At the r2SCAN+rVV10 level, a-Ge24.2La1.7Te7.7O66.4 (remark: a learned potential made the glass) shows a mass density of 4.53 g/cm3.
At the r2SCAN level, In4GaTe4Se(100) surface [Imm2, No. 44] (t_film = 4.3 Å) shows a workfunction of 4.9 eV.